orthorhombic CdMg$_{4}$S$_{2}$Se$_{3}$ [Imm2] was studied in PET-MAD-S 1.6 (machine-learned potential) (remark: without LO-TO splitting), where its highest phonon wavenumber at q = 0 (without LO–TO splitting) equals 364 cm⁻¹. Within r2SCAN, hexagonal Ca$_{2}$Ir$_{3}$Zr [P6$_{3}$/mmc] is found to have a volume-specific absorption cross-section σ$_{abs}$/V of a small sphere in H₂O (400–700 nm) of 16 μm²/μm³ and a volume-specific absorption cross-section σ$_{abs}$/V of a small sphere in H₂O (700–1350 nm) of 5.0 μm²/μm³. Within HSE06, AlCZr$_{2}$ MAX phase [P6$_{3}$/mmc] is found to have a V/N of 17.2 Å³/atom. Within r²SCAN+rVV10, monoclinic C$_{18}$H$_{18}$OSi [P2$_{1}$] is found to have an electric field gradient (EFG) V$_{zz}$ at silicon nuclei of -1.19 ×10²¹ V/m², a Si quadrupolar asymmetry parameter η$_{Q}$ of 0.54, an electric field gradient (EFG) V$_{zz}$ at oxygen nuclei of 17.1 ×10²¹ V/m², an O quadrupolar asymmetry parameter η$_{Q}$ of 0.70, a magnitude of C$_{Q}$(O) of 10.6 MHz and a highest ν$_{NQR}$(O) of 2.95 MHz. Within PBEsol, orthorhombic CoMnSi [Pnma] is found to have an enthalpy of formation of -0.48 eV/atom. monoclinic Br$_{4}$HgKNa [P2$_{1}$/m] was studied in r²SCAN+rVV10, where its energy above the ground-state hull equals 57 meV/atom, its cohesive energy E$_{c}$ equals 2.52 eV/atom, its D$_{calc}$ equals 4.35 g/cm³ and its heat of formation with spin-orbit effects included equals -1.268 eV/atom. monoclinic Br$_{5}$CdRbSr [C2/c] was studied in r²SCAN+rVV10, where its Cd–Br nearest-neighbor distance equals 2.60 Å, its Sr–Br nearest-neighbor distance equals 2.92 Å and its Rb–Br nearest-neighbor distance equals 3.32 Å. orthorhombic calcium orthogermanate [Ama2] was studied in rigid-ion Morse (force field), where its lowest zone-center optical phonon frequency (negative if imaginary) equals 72.90 cm⁻¹.